Simulation summary

| crystal | symmetry | theory | remark | total magnetic moment [μB/formula unit] |
|---|---|---|---|---|
| Hf2CrMn3 | R-3m | PBEsol | - | 1.82 |
| KCu6S2 | I4/mmm | r2SCAN+rVV10 | - | 0.00 |
| Na2NiCrF7 | Imma | r²SCAN | - | 5.00 |
| MnAlSi | P4/nmm | r²SCAN | - | 1.88 |
| NaAlZrO4 | Pnma | HSE06 | - | 0.00 |
| K2IrO2 | I4/mmm | r²SCAN | - | 3.0 |
| CoCu | P6_3/mmc | PBEsol | another spin order may be lower | 1.58 |
| Ge3O4F4 | P21 | r2SCAN+rVV10 | - | 0.00 |